Computed values

* WMoBe₄ (space group P3̄m1): r²SCAN N(EF) including spin-orbit coupling 0.30 per eV per atom